Calculated properties

[r2SCAN] ZrV₆Sn₆ [P6/mmm]: magnetic moment on the zirconium atom = -0.08 Bohr magnetons
[r²SCAN+U] Cs₄CaPu₃O₁₂ [R3̄]: magnetic moment on the plutonium atom = 1.97 Bohr magnetons